First-principles data

Formula & Symmetry & Case & Theory & Remark & Lattice thermal conductivity within one 100 nm grain (a) [W/(m K)] & Lattice thermal conductivity within one 100 nm grain (b) [W/(m K)] & Lattice thermal conductivity within one 100 nm grain (c) [W/(m K)] \\
\hline
SrGe$_{2}$B$_{2}$O$_{8}$ & Pnma & evaluated at temperature T = 300 K & r2SCAN meta-GGA & - & 2.2 & 2.6 & 1.9 \\
Sr2SnN2 & Cmce & at 600 K & r2SCAN meta-GGA & metallic, and in good metals electrons carry most of the heat; the lattice part leaves out scattering by electrons, so may be too high & 1.7 & 1.4 & 1.3 \\
Ag$_{2}$BeSnS$_{4}$ & I$\bar{4}$ & evaluated at temperature T = 300 K & r2SCAN meta-GGA & - & 0.80 & 0.80 & 0.63 \\
MgZnGe2O6 & C2/c & at 300 K & r2SCAN meta-GGA & - & 3.3 & 2.6 & 4.8 \\
Li$_{2}$BaSiSe$_{4}$ & I$\bar{4}$2m & evaluated at temperature T = 300 K & r2SCAN+rVV10 & - & 2.2 & 2.2 & 1.9 \\
SnIrSe & P2$_{1}$/c & evaluated at temperature T = 600 K & r2SCAN meta-GGA & - & 4.0 & 4.1 & 3.9 \\
SrSe$_{2}$O$_{5}$ & P$\bar{1}$ & evaluated at temperature T = 300 K & r2SCAN meta-GGA & - & 1.2 & 1.0 & 0.88 \\
AcBr$_{3}$ & P6$_{3}$/m & evaluated at temperature T = 300 K & r2SCAN+rVV10 & - & 0.97 & 0.97 & 1.9 \\
BaFe$_{4}$O$_{7}$ & P6$_{3}$/m & evaluated at temperature T = 300 K & r2SCAN+U & - & 3.1 & 3.1 & 2.3 \\
Sr$_{3}$Mg$_{2}$Cu$_{2}$P$_{4}$ & P$\bar{3}$m1 & evaluated at temperature T = 300 K & r2SCAN meta-GGA & - & 3.6 & 3.6 & 2.1 \\
ordered AgGa$_{0.5}$Al$_{0.5}$Se$_{2}$ & I$\bar{4}$ & evaluated at temperature T = 300 K & r2SCAN+rVV10 & - & 0.62 & 0.62 & 0.52 \\
Mg3IrO6 & R-3 & at 300 K & r2SCAN meta-GGA & - & 3.9 & 3.9 & 3.5 \\
Sr$_{4}$CoNbO$_{8}$ & Cmmm & evaluated at temperature T = 600 K & r2SCAN+U & - & 2.9 & 2.3 & 2.9 \\
Ba2(BO3)Br & P-3m1 & at 300 K & r2SCAN meta-GGA & - & 1.6 & 1.6 & 0.74 \\
ordered CdTe$_{0.75}$Se$_{0.25}$ & R3m & evaluated at temperature T = 300 K & r2SCAN+rVV10 & - & 2.0 & 2.0 & 1.6 \\
SmMoO$_{4}$F & P2$_{1}$/c & evaluated at temperature T = 300 K & r2SCAN meta-GGA & - & 1.7 & 1.4 & 1.9 \\
PbCu$_{3}$V$_{2}$O$_{8}$Cl$_{2}$ & Ibam & evaluated at temperature T = 300 K & r2SCAN meta-GGA & - & 1.4 & 1.0 & 1.7 \\
tetragonal PbTeO$_{3}$ & - & evaluated at temperature T = 300 K & r2SCAN meta-GGA & - & 0.64 & 0.64 & 0.70 \\
AgCoS2 & P63/mmc & at 300 K & r2SCAN meta-GGA & - & 16 & 16 & 9.2 \\
LuNiO$_{3}$ & P2$_{1}$/c & evaluated at temperature T = 600 K & r2SCAN+U & - & 2.4 & 2.8 & 2.5 \\
BaAl2S4 & P4/nbm & at 600 K & r2SCAN+rVV10 & - & 1.1 & 1.1 & 4.8 \\
Sr2CaBi2 & P-3m1 & at 300 K & r2SCAN+rVV10 & - & 0.98 & 0.98 & 1.1 \\
In$_{6}$IrO$_{12}$ & R$\bar{3}$ & evaluated at temperature T = 300 K & r2SCAN meta-GGA & - & 2.2 & 2.2 & 3.2 \\
LiSrSb & Pnma & evaluated at temperature T = 600 K & r2SCAN+rVV10 & - & 1.3 & 1.6 & 1.1 \\